hexagonal Be₇Hf (#187) / PET-OMAD-S (machine-learned potential) (remark: doubtful: the cell and its end members may not have kept one structure) / alloy formation energy referenced to the P63/mmc phases of beryllium and hafnium 229.9 meV/atom